{"formula": "cubic boron arsenide", "sg": "F-43m", "xc": "PET-MAD-S 1.6 (machine-learned potential)", "unit cell volume (Z = 4) [Å³]": 109.6, "volume per atom [Å³]": 13.70}
{"formula": "LaBiSe", "sg": "P4/nmm", "xc": "rev-vdW-DF2", "volume of the conventional unit cell (6 atoms) [Å³]": 175.9}
{"formula": "sodium hafnate (Na2HfO3)", "sg": "C2/c", "xc": "DFT-r2SCAN", "volume of the conventional unit cell (24 atoms) [Å³]": 353.2, "volume per atom [Å³]": 14.72}
{"formula": "Li12Au4SO11", "sg": "Amm2", "xc": "DFT-PBEsol", "unit cell volume [Å³]": 622.0, "number of atoms in the cell": 56}
{"formula": "Al2In3AsP4", "sg": "Cm", "xc": "DFT-PBE", "volume of the conventional unit cell [Å³]": 491.7, "number of formula units Z": 2, "volume per atom [Å³]": 24.58}
{"formula": "Mo4S5Se2Te", "sg": "Pm", "xc": "PET-MAD-S 1.6+D3(BJ) (machine-learned potential)", "unit-cell volume [Å³]": 235.4, "number of atoms in the cell": 12}
{"formula": "Au4AgMg2Ca", "sg": "R-3m", "xc": "DFT-r2SCAN", "unit cell volume (hexagonal axes, Z = 3) [Å³]": 473.5, "volume per atom [Å³]": 19.73}
{"formula": "Cu4LaCa", "sg": "Immm", "xc": "DFT-r2SCAN", "conventional cell volume [Å³]": 240.6, "number of formula units Z": 2, "volume per atom [Å³]": 20.05}
{"formula": "Pd7Pb", "sg": "Fm-3m", "xc": "EAM (force field)", "unit-cell volume [Å³]": 523.8, "number of formula units Z": 4}
{"formula": "zinc-blende indium(III) arsenide", "sg": "F-43m", "xc": "DFT-PBEsol", "unit-cell volume (Z = 4) [Å³]": 225.6, "volume per atom [Å³]": 28.20}
{"formula": "Hg2SeTe", "sg": "Pmn21", "xc": "DFT-r2SCAN", "unit cell volume [Å³]": 260.1, "number of formula units Z": 2, "volume per atom [Å³]": 32.51}
{"formula": "D022 TiAl3", "sg": "I4/mmm", "xc": "DFT-r2SCAN", "cell volume (Z = 2) [Å³]": 125.2, "volume per atom [Å³]": 15.64}